Simulation summary

Within DFT-r2SCAN, Nb11Ta [#65] is found to have a unit cell volume of 432.6 Å³, a number of atoms in the cell of 24 and a volume per atom of 18.03 Å³. Within HSEsol, ScPd2Ga [#194] is found to have a unit cell volume (8 atoms) of 132.6 Å³. C7H10NO5P [#2] was studied in rVV10, where its volume of the conventional unit cell (Z = 2) equals 435.2 Å³ and its volume per atom equals 9.067 Å³. Within r2SCAN+U, Sc2Cr2O7 [#12] is found to have a unit cell volume (22 atoms) of 275.2 Å³. Li5Bi [#155] was studied in PET-MAD-S 1.6 (machine-learned potential), where its unit cell volume (hexagonal axes, Z = 3) equals 352.7 Å³. Within PET-OMat-S (machine-learned potential), MgZrIrMn [#216] is found to have a cell volume V of 268.9 Å³, a number of atoms in the cell of 16 and a volume per atom of 16.81 Å³. Within r2SCAN+SOC, BaSr2MgAg2 [#107] is found to have a unit cell volume of 802.5 Å³ and a number of formula units Z of 4. Within r2SCAN+rVV10, Ca5Al2Bi6 [#55] is found to have a unit cell volume of 793.3 Å³ and a number of formula units Z of 2. Within DFT-r2SCAN, CsCdSbCl6 [#149] is found to have a cell volume V of 321.8 Å³ and a number of formula units Z of 1. NaYTe2 [#166] was studied in r2SCAN+rVV10, where its volume of the conventional unit cell (hexagonal axes) equals 375.6 Å³ and its number of atoms in the cell equals 12. Within DFT-r2SCAN, CsRb2Au3 [#123] is found to have a unit cell volume (Z = 1) of 215.6 Å³. Within DFT-PBEsol, Nb2HfTaC2N2 [C2/m] is found to have a unit cell volume of 352.4 Å³ and a number of formula units Z of 4.